{"compound": "CuHg2GaSe4", "space_group": "I-42m", "system": "temperature: 300", "method": "Boltzmann equation in r2SCAN", "remark": "without scattering by electrons", "r2SCAN direction-averaged lattice thermal conductivity κL at room temperature [W/(m·K)]": 1.09, "κ_lat along the lowest-conductivity axis (T = 300 K, BTE, r²SCAN) [W/(m·K)]": 0.72, "κL,max/κL,min at room temperature (r2SCAN, BTE)": 1.77}
{"compound": "CuMg2InS4", "space_group": "Pmn2_1", "system": "temperature: 300", "method": "Boltzmann equation in r2SCAN", "r2SCAN direction-averaged lattice thermal conductivity κL at room temperature [W/(m·K)]": 6.2, "κ_lat along the lowest-conductivity axis (T = 300 K, BTE, r²SCAN) [W/(m·K)]": 5.52, "κL,max/κL,min at room temperature (r2SCAN, BTE)": 1.23, "mean relative phonon linewidth at room temperature (BTE, r2SCAN) [%]": 2.23, "off-diagonal share of the lattice thermal conductivity at room temperature from r2SCAN Boltzmann transport [%]": 2.91}